First-principles data

rhodium diantimonide (RhSb2) (P2_1/c, monoclinic) / HSE06+SOC / smallest eigenvalue of the electron effective-mass tensor: 0.21 m0 / m_e* (heaviest direction): 1.1 m0 / electron density-of-states effective mass: 0.57 m0 / CB effective density of states at 300 K: 1.1e+19 cm⁻³ / m_h*: 0.32 m0 / smallest principal hole effective mass: 0.20 m0